Calculated properties

r2SCAN predicts that ScPd2Si3 [C2/m] has a plasma energy ħω_p of 3.83 eV, a v_F,rms of 4.54 ×10⁵ m/s, a resistivity–mean free path product (ρλ) of 16.4 ×10⁻¹⁶ Ω m², a plasma frequency along the direction where it is lowest of 2.74 eV, a maximum Drude plasma frequency of 4.35 eV and a ρλ product along the best axis of 13.0 ×10⁻¹⁶ Ω m².

r2SCAN predicts that Y3Ag4Ga2 [C2/m] has a plasma energy ħω_p of 3.89 eV, a v_F,rms of 4.64 ×10⁵ m/s, a resistivity–mean free path product (ρλ) of 16.3 ×10⁻¹⁶ Ω m², a plasma frequency along the direction where it is lowest of 3.52 eV, a maximum Drude plasma frequency of 4.19 eV and a ρλ product along the best axis of 14.6 ×10⁻¹⁶ Ω m².

r2SCAN gives La3Mg2Au3In [Amm2] a plasma energy ħω_p of 3.15 eV, a v_F,rms of 3.74 ×10⁵ m/s, a resistivity–mean free path product (ρλ) of 19.8 ×10⁻¹⁶ Ω m², a plasma frequency along the direction where it is lowest of 2.21 eV, a maximum Drude plasma frequency of 4.24 eV and a ρλ product along the best axis of 11.4 ×10⁻¹⁶ Ω m².

r2SCAN predicts that Sc2Zr3Ru2 [C2/m] has a plasma energy ħω_p of 2.69 eV, a v_F,rms of 2.42 ×10⁵ m/s, a resistivity–mean free path product (ρλ) of 17.6 ×10⁻¹⁶ Ω m², a plasma frequency along the direction where it is lowest of 1.96 eV, a maximum Drude plasma frequency of 3.04 eV and a ρλ product along the best axis of 13.7 ×10⁻¹⁶ Ω m².

r2SCAN predicts that CaIrB [P-6m2] has a plasma energy ħω_p of 5.12 eV, a v_F,rms of 7.12 ×10⁵ m/s, a resistivity–mean free path product (ρλ) of 15.2 ×10⁻¹⁶ Ω m², a plasma frequency along the direction where it is lowest of 2.71 eV, a maximum Drude plasma frequency of 5.97 eV and a ρλ product along the best axis of 12.0 ×10⁻¹⁶ Ω m².

r2SCAN+rVV10 predicts that AgTe2 [Pnnm] has a plasma energy ħω_p of 4.42 eV, a v_F,rms of 6.72 ×10⁵ m/s, a resistivity–mean free path product (ρλ) of 17.6 ×10⁻¹⁶ Ω m², a plasma frequency along the direction where it is lowest of 3.91 eV, a maximum Drude plasma frequency of 4.90 eV and a ρλ product along the best axis of 14.5 ×10⁻¹⁶ Ω m².

r2SCAN+U gives CeSBr3 [C2/m] a plasma energy ħω_p of 0.41 eV, a v_F,rms of 0.46 ×10⁵ m/s, a resistivity–mean free path product (ρλ) of 144 ×10⁻¹⁶ Ω m², a plasma frequency along the direction where it is lowest of 0.31 eV, a maximum Drude plasma frequency of 0.51 eV and a ρλ product along the best axis of 97.7 ×10⁻¹⁶ Ω m².

r2SCAN gives SrPd2GeSi [P4/nmm] a plasma energy ħω_p of 5.02 eV, a v_F,rms of 6.38 ×10⁵ m/s, a resistivity–mean free path product (ρλ) of 12.7 ×10⁻¹⁶ Ω m², a plasma frequency along the direction where it is lowest of 3.06 eV, a maximum Drude plasma frequency of 5.76 eV and a ρλ product along the best axis of 9.56 ×10⁻¹⁶ Ω m².

r2SCAN predicts that ThPt3Si [I4mm] has a plasma energy ħω_p of 3.63 eV, a v_F,rms of 5.12 ×10⁵ m/s, a resistivity–mean free path product (ρλ) of 19.9 ×10⁻¹⁶ Ω m², a plasma frequency along the direction where it is lowest of 3.54 eV, a maximum Drude plasma frequency of 3.68 eV and a ρλ product along the best axis of 18.4 ×10⁻¹⁶ Ω m².

r2SCAN gives TiCr3Ga2C2 [P3m1] a plasma energy ħω_p of 2.52 eV, a v_F,rms of 3.02 ×10⁵ m/s, a resistivity–mean free path product (ρλ) of 25.5 ×10⁻¹⁶ Ω m², a plasma frequency along the direction where it is lowest of 0.36 eV, a maximum Drude plasma frequency of 3.08 eV and a ρλ product along the best axis of 17.2 ×10⁻¹⁶ Ω m².

r2SCAN gives ZrTi2AuN [P4/mmm] a plasma energy ħω_p of 2.83 eV, a v_F,rms of 3.24 ×10⁵ m/s, a resistivity–mean free path product (ρλ) of 22.5 ×10⁻¹⁶ Ω m², a plasma frequency along the direction where it is lowest of 2.35 eV, a maximum Drude plasma frequency of 3.04 eV and a ρλ product along the best axis of 19.2 ×10⁻¹⁶ Ω m².

r2SCAN predicts that La2NiS [Cmcm] has a plasma energy ħω_p of 3.09 eV, a v_F,rms of 3.50 ×10⁵ m/s, a resistivity–mean free path product (ρλ) of 19.2 ×10⁻¹⁶ Ω m², a plasma frequency along the direction where it is lowest of 1.73 eV, a maximum Drude plasma frequency of 3.79 eV and a ρλ product along the best axis of 13.0 ×10⁻¹⁶ Ω m².